Ba3La in Cmmm, #65 by r2SCAN -> formation energy 0.1 eV per atom
K2PaTe3 in C2/m, #12 by r2SCAN+rVV10 -> formation energy -1.3 eV per atom
Ca3Pd2Cu7 in R-3m, #166 by r2SCAN -> formation energy -0.2 eV per atom
Cu2PF in P1, #1 by r2SCAN+rVV10 -> formation energy -0.8 eV per atom
Hf3CPN in P-3m1 by r2SCAN -> formation energy -1.4 eV per atom
Rb3Ag3Sb2 in R-3m, #166 by PET-OMat-S+D3(BJ) (machine-learned potential) -> formation energy -0.3 eV per atom
Y4Sb3S in Pmm2 by PBEsol -> formation energy -1.3 eV per atom
Bi6O8S in R-3 by r2SCAN -> formation energy -1.2 eV per atom
PtNi5 in Cmmm, #65 by PET-OMat-S (machine-learned potential) -> formation energy 0.0 eV per atom
AcAgO2 in R-3m, #166 by r2SCAN -> formation energy -2.3 eV per atom
Au2HfBr6 in C2/c, #15 by r2SCAN+rVV10 -> formation energy -0.9 eV per atom
Ba2NdNbO6 in Fm-3m by r2SCAN -> formation energy -3.3 eV per atom
KRbAuBr3Cl in Pm, #6 by r2SCAN+rVV10 -> formation energy -1.4 eV per atom
Y5Te in P4/mmm, #123 by r2SCAN -> formation energy -0.4 eV per atom
AgCu3Ga2 in P3m1, #156 by PBEsol -> formation energy 0.0 eV per atom
Rb2TlInBr4 in P2/m, #10 by LDA (remark: doubtful: it includes the strain energy of another functional's geometry) -> formation energy -1.4 eV per atom